Calculated properties

compound	symmetry	system	theory	remark	result
Mg$_{2}$InSbTe$_{2}$	P3m1, #156	-	r2SCAN+rVV10	-	compression modulus 41 GPa
Mn$_{3}$Cr$_{2}$Sb(PO$_{4}$)$_{6}$	P1, #1	-	HSE06	-	maximum absolute local magnetic moment on Mn (atomic-sphere integration) 4.16 μ_B; maximum absolute local magnetic moment on Cr (atomic-sphere integration) 2.52 μ_B
TiCo$_{4}$Ga$_{5}$	P4/mmm, #123	-	r2SCAN	-	electric field gradient V$_{zz}$ at Ti 3.09 ×10²¹ V/m²; quadrupole asymmetry parameter for titanium 0.26; magnitude of the Ti quadrupole coupling constant 18.5 MHz; highest-frequency Ti NQR line 3.93 MHz
Ni$_{2}$As	Fm-3m, #225	-	HSE12	-	lowest optical phonon frequency at Γ (imaginary shown as negative) 195.3 cm-1
Hf$_{4}$CuAlN$_{2}$	P-6m2, #187	-	r2SCAN	-	density of states at the Fermi level with spin-orbit coupling 0.42 per eV per atom; atomization energy per atom with SOC 6.19 eV atom⁻¹
Ra$_{2}$SrSe$_{3}$	P-3m1, #164	vacant Se site (VSe), site 2d at 1/3 2/3 0.85	DD-RSH-CAM	further charges may be stable	transition level ε(+/2+) measured from the VBM 2.13 eV; transition level ε(+/2+) measured down from the CBM 1.48 eV; transition level ε(0/+) measured from the VBM 3.14 eV; transition level ε(0/+) measured down from the CBM 0.46 eV
Mo$_{3}$Al$_{2}$C(110) (P4$_{1}$32) on top of Ca$_{3}$SnO(110) (Pm-3m)	-	-	r2SCAN+rVV10 with HSE06 band edges	this method failed a lab check: a barrier's change between two metals on one substrate	φ$_{Bn}$ 0.669 eV; φ$_{Bp}$ -0.428 eV
Ba3Ca	P-6m2	-	SevenNet-0 (machine-learned potential)	without LO-TO splitting	top zone-centre optical mode 99 cm-1
CsSb$_{2}$O$_{6}$	Fd-3m, #227	-	r2SCAN+rVV10	-	net magnetization 0.1 μB per atom
Tl$_{2}$YPuS$_{4}$	P2/m, #10	-	r2SCAN+rVV10	-	Pu-site μ$_{spin}$ magnitude (incl. SOC) 4.52 μ_B
CsKSiSeS$_{2}$	C2/m, #12	at 300 K	r2SCAN+rVV10	-	phonon frequency at 50% of cumulative κ$_{lat}$ (grain size 100 nm) 32 cm-1; phonon frequency at 90% of cumulative κ$_{lat}$ (grain size 100 nm) 84 cm-1
Cs$_{2}$RbFe(CN)$_{6}$	P2$_{1}$/c, #14	-	r2SCAN	-	electron effective mass at 7° from the a axis 24 m0; electron mass 7° off the ab-plane normal 33 m0; effective mass of electrons along the crystallographic b axis 41 m0
Ba$_{2}$LaTaO$_{6}$	R-3, #148	+2.4% uniaxial strain along [1-100]	HSE06	doubtful: the cells may differ in a second way, such as a distortion that only some of them made, so their differences needn't come from the stated change	lowest optical phonon frequency at Γ (imaginary shown as negative) 68.14 cm-1
P$_{2}$Te$_{3}$O$_{11}$	P2$_{1}$/c, #14	-	r2SCAN	-	effective mass of electrons along the crystallographic b axis 1.1 m0; electron mass 4° off the ab-plane normal 2.5 m0; electron effective mass at 4° from the a axis 9.7 m0
Ti$_{2}$SnO$_{6}$(10-11) slab	P-31m, #162	12.4 Å film	WC	doubtful: it includes the strain energy of another functional's geometry	surface energy 0.8 J m-2
IrSr on amorphous HfO2	-	-	r2SCAN	a learned potential made the glass; this method failed a lab check: effective work function on HfO₂	EWF 3.31 eV
Cd$_{4}$ZnSe$_{4}$Te	Cm, #8	neutral native Te interstitial (Te$_{\mathrm{i}}$), 30-atom cell, from the pure elements	TPSS	doubtful: it includes the strain energy of another functional's geometry	formation energy E$_{f}$ 2.0 eV
chalcopyrite Ga2AsP	I-42d	interstitial H, in the growth that favours it most	r2SCAN with HSE06 band edges	-	ΔE$_{f}$(q = +1) with the Fermi energy at the VBM 1.25 eV; ΔE$_{f}$(q = 0) with the Fermi energy at the VBM 2.70 eV; ΔE$_{f}$(q = -1) with the Fermi energy at the VBM 3.32 eV
BaAgS$_{2}$	P4/mmm, #123	-	r2SCAN+rVV10	-	CIE L* 64; CIELAB red-green coordinate a* 6; CIE b* 41; CIELAB chroma C* 41
NbNi$_{4}$Ag	F-43m, #216	-	r2SCAN	-	number of electrons in occupied 4d states per Nb atom 4.4; niobium 4d band centre (filled states only, Fermi level at zero) -3.05 eV; number of electrons in occupied 3d states per Ni atom 8.8; nickel 3d band centre (filled states only, Fermi level at zero) -2.22 eV; number of electrons in occupied 4d states per Ag atom 9.7; silver 4d band centre (filled states only, Fermi level at zero) -5.58 eV
NdMn$_{12}$	I-4m2, #119	-	r2SCAN	-	compression modulus 65 GPa
WRh$_{2}$Pt$_{4}$	C2/m, #12	-	r2SCAN	-	stiffness coefficient c$_{46}$ 4.8 GPa
Bi4Ti3O12	Pc	-	r2SCAN	-	average vibrational frequency of the bismuth atoms 96 cm-1; average vibrational frequency of the titanium atoms 320 cm-1; average vibrational frequency of the oxygen atoms 389 cm-1
CuAuSn	I4/mmm, #139	neutral vacant Sn site (VSn), Sn-rich	r2SCAN	ends as Au on Sn's site beside a vacancy of Au	unrelaxed formation energy E$_{f}$ 1.54 eV; Δμ$_{tot}$ 0.0 μ_B
amorphous As26Ge21Te43Se10	-	-	r2SCAN+rVV10	a learned potential made the glass; this method failed its lab check; its conductivities tend to be low	k$_{AF}$ (T = 600 K) 0.137 W/m·K
takedaite (calcium orthoborate)	-	-	r2SCAN	-	average Bader volume per Ca atom 11.6 Å^3; average Bader volume per B atom 1.5 Å^3; average Bader volume per O atom 14.8 Å^3
C$_{10}$H$_{22}$Cl$_{4}$Se$_{2}$Sn	C2/c, #15	-	TM	-	m$_{e}$* 7.21 m0
AgCoPO$_{4}$	P-1, #2	at 300 K	r2SCAN+U	-	lattice thermal conductivity along the a axis 1.1 W/m·K; lattice thermal conductivity along the b axis 1.2 W/m·K; κ$_{lat}$ (c axis) 1.1 W/m·K
Mn3Pd5	Cmmm	double counting: fixed, kelvin: 600	r2SCAN+DMFT at 600 K with a fixed double counting, paramagnetic	-	DMFT gap in the paramagnetic phase 0.0 eV; largest dynamically screened local magnetic moment along a single axis in the paramagnetic phase (DMFT) 4.07 μ_B; largest unscreened (instantaneous) local moment along one axis within DMFT 4.16 μ_B
ordered Sr$_{0.75}$Ca$_{0.25}$O(221) slab	Cmmm, #65	Sr$_{2}$O$_{2}$-terminated, with SrCaO$_{2}$ beneath, from the bulk band edges	HSE06	-	surface electron affinity (EA) -0.2 eV
Au$_{5}$Bi$_{6}$	C2/m, #12	-	r2SCAN+rVV10	-	ratio of absorption cross-section to particle volume for a small sphere suspended in water at wavelengths of 400 to 700 nm 10 μm²/μm³; ratio of absorption cross-section to particle volume for a small sphere suspended in water at wavelengths of 700 to 1350 nm 2.6 μm²/μm³
Ca$_{2}$HfZrN$_{4}$	P2/m, #10	at 300 K	r2SCAN	-	lattice contribution to the thermal conductivity 9.3 W/m·K; isotopically pure lattice thermal conductivity 9.4 W/m·K; κ$_{ph}$ with boundary scattering for 100 nm grains 6.4 W/m·K; phonon thermal diffusivity 3.7 mm²/s; constant-volume volumetric heat capacity ρc_v 2.50 MJ/(m³ K); anharmonic linewidth/frequency (heat-capacity-weighted, %) 2.3